Calculated properties

At the r²SCAN+rVV10 level, Tl5AmS4 (C2/m) shows a magnetisation μ0M of 0.24 T and a spin polarization at EF of 100 %.

At the DFT (PBEsol) level, B7N4P3 (I-4m2) (at 1.5 gigapascals) shows a lowest zone-center optical phonon frequency (negative if imaginary) of 186.6 cm-1, a lattice thermal conductivity at 300 K, averaged over x, y and z of 120.7 W m⁻¹ K⁻¹, a lattice thermal conductivity perpendicular to the c axis at 300 K of 147.1 W m⁻¹ K⁻¹ and a κl,avg (300 K, no isotope scattering) of 130.9 W m⁻¹ K⁻¹.

At the r²SCAN with HSE06 band edges level, oxygen-site fluorine (FO) in Ca2O8Se3 (P-1) (2i, frac. coords. 0.25 0.07 0.96, growth conditions minimizing the defect's E_form) shows a formation energy (EF = Eg/2) of 1.41 eV.

According to r²SCAN+rVV10 with HSE06 band edges, Cd vacancy in Cd2ZnSe3 (Imm2) has an E(1-/2-) - E_VBM of 0.87 eV and an E_CBM - E(1-/2-) of 0.84 eV.